Computed values

compound  space group  system  lab value  functional  remark  result
NiMn2O4  Cm  -  -  r2SCAN+U  -  volumetric mass density 5.16 g cm⁻³; ΔE vs. competing phases 46 meV atom⁻¹
UCr6P4  P-6m2, #187  -  -  r2SCAN  -  volumetric mass density 7.31 g cm⁻³
Hf2MoCr3  R-3m, #166  -  -  optB88-vdW  -  volumetric mass density 10.85 g cm⁻³; ΔE vs. competing phases 16 meV atom⁻¹; DOS at the Fermi level 0.60 per eV per atom
(SiO2)0.456(Al2O3)0.222(TiO2)0.278(P2O5)0.044 glass  -  -  -  r2SCAN+rVV10  a learned potential made the glass  specific mass 2.79 g cm⁻³
Hf2Nb2C3  R-3m, #166  -  -  r2SCAN  -  volumetric mass density 10.40 g cm⁻³; ΔE vs. competing phases 8 meV atom⁻¹; crystal binding energy relative to isolated atoms 7.80 eV/atom; DOS at the Fermi level 0.24 per eV per atom
Ca2La4In2SO  I4/mmm, #139  -  -  r2SCAN  -  volumetric mass density 5.312 g cm⁻³; average distance from each atom to its closest neighbor 2.740 Å; lattice parameter a 7.507 Å; lattice parameter c 10.13 Å; mean O–neighbor distance (6 nearest neighbors) 2.498 Å; mean S–neighbor distance (6 nearest neighbors) 2.730 Å
Sc3C2O  Immm, #71  spin-restricted  -  r2SCAN  -  volumetric mass density 3.97 g cm⁻³; DOS at the Fermi level 0.366 per eV per atom
scheelite EuVO4  -  -  -  r2SCAN  -  volumetric mass density 5.99 g cm⁻³; crystal binding energy relative to isolated atoms 6.01 eV/atom
CaNi6Ge4  P-6m2, #187  -  -  r2SCAN  -  volumetric mass density 7.64 g cm⁻³; ΔE vs. competing phases 3 meV atom⁻¹; crystal binding energy relative to isolated atoms 4.53 eV/atom; DOS at the Fermi level 0.43 per eV per atom
tetragonal ZrOS  P4/nmm, #129  -  ZrOS (cubic, P213): density 4.87 g/cm³  r2SCAN+rVV10  -  volumetric mass density 5.63 g cm⁻³; ΔE vs. competing phases 8 meV atom⁻¹; crystal binding energy relative to isolated atoms 6.79 eV/atom
C10H8Br2F2Sb2Ni  P-1  -  -  rVV10  -  volumetric mass density 3.204 g cm⁻³; average distance from each atom to its closest neighbor 1.353 Å; lattice parameter a 3.819 Å; b 8.875 Å; lattice parameter c 9.758 Å; Ni-site bond length averaged over the 2 nearest neighbours 1.844 Å
AgAlGeTe4  I-4  -  -  r2SCAN+rVV10  -  volumetric mass density 5.51 g cm⁻³; ΔE vs. competing phases -6 meV atom⁻¹; crystal binding energy relative to isolated atoms 3.25 eV/atom